When zircon-type scandium arsenate in No. 141 is calculated with DFT-HSE06, the calculated energy band gap is 6.00 eV.